Computed values

Within DFT-r2SCAN, a (001)-oriented surface of lutetium titanate (Lu2Ti2O7) in #12 (terminated by half a plane of O, with Ti beneath) is found to have an outward displacement of the outermost O atoms relative to the slab centre of 1.14 Å.
Within r2SCAN with HSE06 band edges, Si on Mg's site in Ba4MgSi2N6 in Fddd (in the growth that favours it most) (remark: further charges may be stable) is found to have an energy of formation for net charge +1 with the electron chemical potential at the VBM of 1.11 eV and an energy of formation for net charge 0 with the electron chemical potential at the VBM of 2.82 eV.
NiPd3Cu4 in #123 was studied in DFT-r2SCAN, where its first-neighbor distance r(Ni–Cu) equals 2.44 Å and its first-neighbor distance r(Pd–Cu) equals 2.58 Å.
Within r2SCAN+rVV10, Cs2SrU3S8 in #160 is found to have a magnetization M of 0.4 μ_B/atom.
TmRuZn(101) in #74 was studied in DFT-r2SCAN, where its surface energy γ equals 1.5 J m-2.
Within DFT-r2SCAN, BaPd3Sb4 in Cmcm is found to have a magnetization M of 0.0 μ_B/atom.
VB on Cd2SeTe(001) was studied in r2SCAN with HSE06 band edges (remark: this method failed its lab check), where its electron injection barrier equals -0.10 eV and its hole injection barrier equals 1.19 eV.
Within r2SCAN+rVV10 with HSE06 band edges, ZrSSe on SiH (remark: unreliable, as it has next to no gap) is found to have a conduction band offset Ec(ZrSSe) − Ec(SiH) of -2.295 eV.
Y4PtTeS2 in #10 was studied in DFT-r2SCAN, where its first-neighbor distance r(Y–S) equals 2.74 Å, its first-neighbor distance r(Y–Pt) equals 2.84 Å and its first-neighbor distance r(Y–Te) equals 3.02 Å.
A Cl dopant on an O site (Cl_{O}) in alpha-lithium orthoborate (reduced coordinates (0.14, 0.17, 0.72), position 4e) was studied in DFT-HSE06, where its (+1/−1) transition level above the valence band equals 4.73 eV and its (+1/−1) transition level below the conduction band equals 2.54 eV.
Within DFT-r2SCAN, Rb24La7NbSb16O48 in #8 is found to have a mass density of 4.75 g/cm³, a decomposition energy ΔEd (compound minus competing phases) of 25 meV/atom and a cohesive energy per atom of 4.48 eV/atom.
Mg2Zn2In in #127 was studied in DFT-r2SCAN, where its Bader volume averaged over Mg sites equals 7.5 Å3, its Bader volume averaged over Zn sites equals 26.1 Å3 and its Bader volume averaged over In sites equals 30.5 Å3.
Rb2TlGaF6 in #225 was studied in DFT-HSE06, where its computed electronic band gap equals 5.7 eV.
RbCuFe(PO4)2 in #14 was studied in r2SCAN+U, where its distance to the convex hull equals 0.0 meV/atom and its mass density equals 3.95 g/cm³.
Within DFT-r2SCAN, CaFe2PN in #63 is found to have a P a-axis RMS displacement at 298 K of 0.066 Å, an rms displacement of P along the b axis at 298 K of 0.066 Å, an rms displacement of P along c at 298 K of 0.068 Å, a N a-axis RMS displacement at 298 K of 0.078 Å, an rms displacement of N along the b axis at 298 K of 0.062 Å and an rms displacement of N along c at 298 K of 0.074 Å.
Within DFT-r2SCAN, CuAu-I ordered In0.5Ga0.5As is found to have a modulus of rigidity (G) of 36 GPa and a modulus of elasticity of 91 GPa.
Within DFT-r2SCAN, Cs2MoCl4Br2 in #139 is found to have a maximum site-projected spin moment of 1.504 Bohr magnetons.
GeSb2Se4 in #166 was studied in DFT (LDA) (remark: doubtful: the gap is so narrow that the bands may be crossed or inverted), where its computed electronic band gap equals 0.1 eV.
Within r2SCAN+rVV10, orthorhombic CrB(010)/rhombohedral CuAlO2(01-12) (remark: this method failed a lab check: work of separation) is found to have a W_sep of 2.27 J m-2.
A Nd dopant on a Zn site (Nd_{Zn}) in Zn2Sn2AsP3 in #5 (in the growth environment that most promotes this defect) was studied in r2SCAN with HSE06 band edges, where its formation energy with the Fermi level at midgap equals 2.35 eV.
Within r2SCAN+rVV10 with HSE06 band edges, cubic TmAu(110) on tetragonal AlInAs2(100) [zincblende (110)] (remark: this method failed a lab check: a barrier's change between two metals on one substrate; 4f levels left out) is found to have an electron injection barrier of 0.53 eV and a hole injection barrier of 0.87 eV.
Within DFT-r2SCAN, Ti2TaSn in #225 is found to have a mass density of 9.21 g/cm³, a decomposition energy ΔEd (compound minus competing phases) of 83 meV/atom, a cohesive energy per atom of 5.36 eV/atom and a density of states at the Fermi level of 0.90 per eV per atom.
rhombohedral Bi2Se3(0001)/trigonal CdAs2O6(10-10) was studied in r2SCAN+rVV10 with HSE06 band edges, where its valence band offset Ev(Bi2Se3) − Ev(CdAs2O6) equals 3.94 eV and its conduction band offset Ec(Bi2Se3) − Ec(CdAs2O6) equals -0.0607 eV.
Within DFT-r2SCAN, La4Ir2Se in #166 is found to have a width of the spectral range with hyperbolic behavior of 0.00 eV, a chroma √(a*² + b*²) of 11, a CIE 1976 lightness (L*) of 62, an a* value of 6, a CIELAB yellow-blue coordinate b* of -9 and a flat-surface solar absorptance of 52 %.
Cd2GeBr6 in P-31m was studied in r2SCAN+rVV10, where its average electron effective mass equals 0.42 m₀.
Within DFT-HSE06, CuMg2InW4O16 in #13 is found to have a computed band gap including spin-orbit coupling of 2.18 eV, a mass density of 7.41 g/cm³ and a decomposition energy ΔEd (compound minus competing phases) of 19 meV/atom.
A Cu dopant on a Si site (Cu_{Si}) in non-crystalline O63.64La18.18Si18.18 (Δμ_Cu = 0 (fcc Cu), Δμ_Si = 0 (elemental Si), EF − E_VBM = 0, site average) was studied in DFT-r2SCAN (remark: the same calculation in HSE06 failed its lab check; a learned potential made the glass), where its ΔEf (charge state -1) equals 9.65 eV, its ΔEf (charge state -2) equals 11.20 eV and its ΔEf (charge state -3) equals 14.17 eV.
Within r2SCAN+rVV10, C26H20N4O18Tb2 in P-1 is found to have an E(VB) − E(VB−1) of 0.00 eV.
BaSr3Cl4F4 in I4mm was studied in SG4 (remark: doubtful: it includes the strain energy of another functional's geometry), where its ΔHf equals -3.1 eV/atom.
Within DFT-r2SCAN, germania (GeO2) in #119 is found to have an electron Fröhlich coupling constant of 1.98, an electron-polaron binding energy Eb of 137 meV, an electron polaron effective mass of 0.75 m₀, a Fröhlich α (holes) of 6.60 and a ⟨ħω_LO⟩ of 67 meV.
V2RuNi3 in P4/mmm was studied in DFT-PBEsol, where its ΔHf equals -0.1 eV/atom.
NpHI2 in #8 was studied in r2SCAN+rVV10, where its average electron effective mass equals 2.60 m₀.